Calculated properties

Calculations on cubic titanium trialuminide with r2SCAN yield an orientation-averaged linear expansion coefficient α(300 K) of 11.1 10⁻⁶/K, an average linear thermal expansion coefficient between 300 and 1000 K of 12.3 10⁻⁶/K, an αL (full QHA, 300 K) of 11.6 10⁻⁶/K, an electronic contribution to the CTE of 0.1 10⁻⁶/K, a mean Gruneisen coefficient γ(300 K) of 1.59 and an isochoric temperature derivative of pressure at room temperature of 3.8 MPa/K. Experimentally, TiAl3 (I4/mmm) has a linear thermal expansion coefficient of 13.5 10⁻⁶/K.

With r2SCAN, we obtain for C40 tungsten silicide an orientation-averaged linear expansion coefficient α(300 K) of 7.1 10⁻⁶/K, an average linear thermal expansion coefficient between 300 and 1000 K of 7.9 10⁻⁶/K, an αL (full QHA, 300 K) of 7.4 10⁻⁶/K, a mean Gruneisen coefficient γ(300 K) of 1.88, an isochoric temperature derivative of pressure at room temperature of 5.0 MPa/K and a ZPE-induced relative change in equilibrium volume of 0.47 % of volume. In experiments on WSi2 (I4/mmm), the linear thermal expansion coefficient is 7.8 10⁻⁶/K.

Calculations on Co2FeAl in Fm-3m with r2SCAN yield an orientation-averaged linear expansion coefficient α(300 K) of 9.2 10⁻⁶/K, an average linear thermal expansion coefficient between 300 and 1000 K of 10.5 10⁻⁶/K, an αL (full QHA, 300 K) of 9.6 10⁻⁶/K, an electronic contribution to the CTE of 0.3 10⁻⁶/K, a mean Gruneisen coefficient γ(300 K) of 1.66 and an isochoric temperature derivative of pressure at room temperature of 5.3 MPa/K.

Calculations on orthorhombic B2 Nb1 Ni1 in Pnma with r2SCAN yield an orientation-averaged linear expansion coefficient α(300 K) of 6.5 10⁻⁶/K, an average linear thermal expansion coefficient between 300 and 1000 K of 8.0 10⁻⁶/K, an αL (full QHA, 300 K) of 6.7 10⁻⁶/K, an electronic contribution to the CTE of 0.1 10⁻⁶/K, a mean Gruneisen coefficient γ(300 K) of 1.71 and an isochoric temperature derivative of pressure at room temperature of 5.4 MPa/K.